DFT results

CaRbClBr2 [Cmcm, no. 63], lattice fixed to that of KCaClBr2
functional: PBEsol
computed band gap: 4.5 eV

HfBaN2 [P4/nmm, no. 129], self-trapped electron polaron
functional: r2SCAN
remark: no self-trapped carrier was found
trapping energy: 0.00 eV

AgBC4As4 [P-43m, no. 215]
functional: r2SCAN
electron effective mass: 1.67 electron masses

B2 AlNi
functional: r2SCAN
computed band gap: 0.0 eV
expt.: band gap = 0 eV (CsCl structure, metallic, no gap)

zinc-blende GaSb [F-43m]
functional: PBE
formation energy: -0.2 eV per atom
expt.: formation enthalpy = -43.9 kJ/mol (298 K)

La6SbTe3S2 [C2/m, no. 12]
functional: r²SCAN+rVV10
resistivity times mean free path along worst axis: 44.4 ×10⁻¹⁶ Ω m²

CdF2 [P42/mnm, no. 136]
functional: r²SCAN+SOC
computed band gap: 3.6 eV
expt.: CdF2 (Fm-3m): band gap = 8.0 eV (approximate)

InZr4N2 [Cmcm, no. 63]
functional: r²SCAN+SOC
density of states within about 0.4 eV of the Fermi level: 0.366 states/eV per atom

BeSeO3·H2O [P212121], Mg on Be's site, in the growth that favours it most
functional: r²SCAN with HSE06 band edges
remark: further charges may be stable
formation energy with Fermi level in mid gap: 0.71 eV

C-type Y2O3, Ge_Y
functional: HSE06
net spin moment (charge +1): 0 μB
net spin moment (charge -1): 0 μB

CrCdKBr6 [P312, no. 149], +0.5% (0001) biaxial strain
functional: LDA
largest spin moment on one atom: 2.742 μB

AuAgY2S4 [P-6m2, no. 187]
functional: HSE06
electronic permittivity: 5.03
refractive index: 2.24
birefringence: 0.268
reflectance below the gap: 0.147
electronic polarisability: 28.9 Å³ per formula unit

YLuS3 [Cmcm, no. 63]
functional: r²SCAN+SOC
valence spin splitting: 0.00 meV
valence spin splitting coefficient α: 0.00 eV Å
conduction spin splitting: 0.00 meV
conduction spin splitting coefficient α: 0.00 eV Å

β-Al1.5In0.25Ga0.25O3/β-Al0.5Ga1.5O3 on β-Al0.5Ga1.5O3(−201)
functional: a dielectric-dependent hybrid+SOC
electron barrier from the first layer into the second: -0.672 eV
computed first layer's gap: 6.34 eV
computed second layer's gap: 5.55 eV

amorphous GeO2, O vacancy, mean over sites
functional: HSE06
remark: this method missed its lab check; a learned potential made the glass; often inside a band
vertical level above valence band (charge +1 to +2): -0.01 eV
vertical level below conduction band (charge +1 to +2): 5.23 eV
vertical level above valence band (charge 0 to +1): -0.01 eV
vertical level below conduction band (charge 0 to +1): 5.23 eV
vertical level above valence band (charge -1 to -2): 6.33 eV
vertical level below conduction band (charge -1 to -2): -1.09 eV

C4H12AlN [P21/c, no. 14]
functional: r²SCAN+rVV10
computed least direct gap: 5.73 eV

B3 MgTe, free carriers (electrons)
functional: HSE06+SOC
highest power factor over relaxation time (with a coefficient of at least 100 microvolt per K, 300 K): 1.8 ×10¹⁰ W/(m K² s)
highest power factor over relaxation time (with a coefficient of at least 100 microvolt per K, 600 K): 23 ×10¹⁰ W/(m K² s)
highest power factor over relaxation time (with a coefficient of at least 100 microvolt per K, 900 K): 49 ×10¹⁰ W/(m K² s)

Li2RbAsS4 [I-42m, no. 121]
functional: HSE06
computed band gap: 3.0 eV

Ga4Zn2Ca3 [C2/m, no. 12]
functional: r2SCAN
plasma frequency: 3.95 eV
rms Fermi velocity: 6.33 ×10⁵ m/s
resistivity times mean free path: 21.1 ×10⁻¹⁶ Ω m²
lowest plasma frequency: 3.49 eV
highest plasma frequency: 4.28 eV
resistivity times mean free path along best axis: 17.8 ×10⁻¹⁶ Ω m²

NiWP2 [P63/mmc, no. 194], free carriers (electrons)
functional: r²SCAN+SOC
remark: The undoped crystal's own electrons and holes change the coefficient by 10 μV/K or more up to 10²¹ per cm³ at 300 K, up to 10²¹ at 600 K and up to 10²¹ at 900 K, and the second set's often at heavier doping and lower temperature too. Those values hang on the overlap, and on giving electrons and holes the same relaxation time. r2SCAN can close a real gap. HSE06 gives these bands no gap
Seebeck coefficient at 600 K (doping 1e+18 per cm³): -5 μV/K
Seebeck coefficient at 600 K (doping 1e+19 per cm³): -5 μV/K
Seebeck coefficient at 600 K (doping 1e+20 per cm³): -5 μV/K

Fr3RhF6 [Fm-3m]
functional: r²SCAN+SOC
valence split off energy: 0.24 eV
valence spin splitting: 0.00 meV
valence spin splitting coefficient α: 0.00 eV Å
conduction spin splitting: 0.00 meV
conduction spin splitting coefficient α: 0.00 eV Å

Cu4NbMg [F-43m, no. 216], lattice fixed to that of MgZrCu4
functional: HSE06
computed band gap: 0.0 eV

ZnAg2GeSeS3 [Cm, no. 8]
functional: HSE06
computed least direct gap: 1.41 eV

NpGeBr6 [C2/m, no. 12]
functional: r²SCAN+rVV10
nearest neighbours (Np–Br): 2.75 Å
nearest neighbours (Ge–Br): 2.78 Å